DFT results

With r²SCAN, we obtain for the Sc-Mo-Ag compound Sc$_2$MoAg (P4/mmm) an interband part of Im ε(ω) at a photon energy of 0.5 eV of 94, an interband part of Im ε(ω) at a photon energy of 0.75 eV of 60, an interband part of Im ε(ω) at a photon energy of 1 eV of 30, an interband part of Im ε(ω) at a photon energy of 1.25 eV of 17, an interband part of Im ε(ω) at a photon energy of 1.5 eV of 15 and an interband part of Im ε(ω) at a photon energy of 2 eV of 17.